Computed values

- NpSc2BiO8 [Cmmm]: r²SCAN distance to the convex hull 77 meV atom⁻¹, cohesive energy 5.96 eV per atom, density 6.90 g/cm3, ΔHf (incl. SOC) -2.819 eV per atom
- In6IBr5 [C2/m]: r²SCAN+rVV10 distance to the convex hull 63 meV atom⁻¹, cohesive energy 2.70 eV per atom, density 4.96 g/cm3, ΔHf (incl. SOC) -0.631 eV per atom
- Cr4OF11 [P2]: r²SCAN+U distance to the convex hull 30 meV atom⁻¹, density 3.93 g/cm3
- SnK3Se3 [P2_1/c]: r²SCAN+rVV10 distance to the convex hull 0.0 meV atom⁻¹, cohesive energy 3.23 eV per atom, density 3.42 g/cm3, ΔHf (incl. SOC) -1.179 eV per atom; vs experiment: SnK3Se3 (monoclinic): density = 3.395 g/cm³ (203 K, X-ray density)
- BiSO5H [P2_1/c]: r²SCAN distance to the convex hull 0.0 meV atom⁻¹, cohesive energy 4.13 eV per atom, density 5.74 g/cm3, ΔHf (incl. SOC) -1.341 eV per atom
- Bi2AcLi2Na [P-3m1]: r²SCAN+rVV10 distance to the convex hull 0.0 meV atom⁻¹, cohesive energy 3.08 eV per atom, density 6.99 g/cm3, ΔHf (incl. SOC) -0.846 eV per atom
- YZr3F15 [C2/c]: r²SCAN distance to the convex hull 1 meV atom⁻¹, cohesive energy 5.95 eV per atom, density 4.28 g/cm3
- VZnF5 [P2_1/c]: r²SCAN+U distance to the convex hull 43 meV atom⁻¹, density 4.10 g/cm3
- CuAcKO3 [C2/m]: r²SCAN+U distance to the convex hull 6 meV atom⁻¹, density 6.40 g/cm3, ΔHf (incl. SOC) -2.214 eV per atom
- strontium yttrium niobate [Pn-3]: r²SCAN distance to the convex hull 24 meV atom⁻¹, cohesive energy 6.48 eV per atom, density 5.28 g/cm3
- PaK3Se4 [Cmmm]: r²SCAN+rVV10 distance to the convex hull 34 meV atom⁻¹, cohesive energy 4.13 eV per atom, density 4.38 g/cm3, ΔHf (incl. SOC) -1.586 eV per atom
- Li2AgSbSe4 [I-4]: r²SCAN+rVV10 distance to the convex hull 36 meV atom⁻¹, cohesive energy 3.12 eV per atom, density 4.52 g/cm3, ΔHf (incl. SOC) -0.617 eV per atom
- NbBaO2N [P4/mmm]: r²SCAN distance to the convex hull 88 meV atom⁻¹, cohesive energy 6.25 eV per atom, density 6.60 g/cm3
- CoInB2O6 [R-3]: r²SCAN+U distance to the convex hull 29 meV atom⁻¹, density 5.31 g/cm3
- MoBi2O6 [Pbca]: r²SCAN distance to the convex hull 57 meV atom⁻¹, cohesive energy 4.71 eV per atom, density 8.47 g/cm3, ΔHf (incl. SOC) -1.581 eV per atom; vs experiment: MoBi2O6 (γ, Pca21): density = 8.25 g/cm³ (X-ray density, X-ray diffraction)
- Ag6Br5Cl [P3m1]: r²SCAN+rVV10 distance to the convex hull 77 meV atom⁻¹, cohesive energy 2.71 eV per atom, density 5.64 g/cm3
- C6H7AgN2O2S [P2_1/c]: r²SCAN+rVV10 distance to the convex hull 267 meV atom⁻¹, cohesive energy 4.62 eV per atom, density 2.45 g/cm3
- Rb5AtCl4 [C2/m]: r²SCAN+rVV10 distance to the convex hull 25 meV atom⁻¹, density 3.40 g/cm3, ΔHf (incl. SOC) -2.080 eV per atom
- Tl2AsHSe4 [P1]: r²SCAN+rVV10 distance to the convex hull 33 meV atom⁻¹, cohesive energy 2.82 eV per atom, density 6.38 g/cm3, ΔHf (incl. SOC) -0.172 eV per atom
- lutetium(III) chloride [R-3]: r²SCAN+rVV10 distance to the convex hull 0.0 meV atom⁻¹, cohesive energy 4.75 eV per atom, density 4.16 g/cm3; vs experiment: LuCl3 (C2/m): density = 3.98 g/cm³
- rock-salt potassium hydride: r²SCAN distance to the convex hull 0.0 meV atom⁻¹, cohesive energy 1.88 eV per atom, density 1.47 g/cm3; vs experiment: cohesive energy = 1.89 eV per atom, density = 1.43 g/cm³ (rock salt, X-ray density)
- Ca2Zn(BO3)2 [C2/m]: r²SCAN distance to the convex hull 44 meV atom⁻¹, cohesive energy 5.95 eV per atom, density 3.81 g/cm3
- hilgardite-type Ba2B5O9Cl: r²SCAN distance to the convex hull 0.0 meV atom⁻¹, cohesive energy 6.51 eV per atom, density 3.73 g/cm3; vs experiment: Ba2B5O9Cl (Pnn2): density = 3.75 g/cm³ (Eu-doped)
- CaP2N4 [Cc]: r²SCAN distance to the convex hull 77 meV atom⁻¹, cohesive energy 4.97 eV per atom, density 3.22 g/cm3
- Ca2Si5N8 [Cc]: r²SCAN distance to the convex hull 0.0 meV atom⁻¹, cohesive energy 5.80 eV per atom, density 3.07 g/cm3
- AuCs4Br3 [Cmmm]: r²SCAN+rVV10 distance to the convex hull 60 meV atom⁻¹, cohesive energy 2.99 eV per atom, density 4.30 g/cm3, ΔHf (incl. SOC) -1.547 eV per atom
- AlPSe4 [P222]: r²SCAN+rVV10 distance to the convex hull 31 meV atom⁻¹, cohesive energy 3.46 eV per atom, density 3.66 g/cm3
- Fr3AlH6 [Fm-3m]: r²SCAN distance to the convex hull 11 meV atom⁻¹, density 5.65 g/cm3, ΔHf (incl. SOC) -0.258 eV per atom
- VTl3Se4 [I-43m]: r²SCAN+rVV10 distance to the convex hull 0.0 meV atom⁻¹, cohesive energy 3.48 eV per atom, density 7.05 g/cm3, ΔHf (incl. SOC) -0.581 eV per atom
- HgAgCsCl4 [P2_1/m]: r²SCAN+rVV10 distance to the convex hull 51 meV atom⁻¹, cohesive energy 2.63 eV per atom, density 4.74 g/cm3, ΔHf (incl. SOC) -1.212 eV per atom
- CuPuCl6 [C2/m]: r²SCAN+rVV10 distance to the convex hull 49 meV atom⁻¹, cohesive energy 3.56 eV per atom, density 4.22 g/cm3, ΔHf (incl. SOC) -1.608 eV per atom
- Cd4Li3RbF12 [Im-3]: r²SCAN distance to the convex hull 72 meV atom⁻¹, cohesive energy 3.70 eV per atom, density 4.83 g/cm3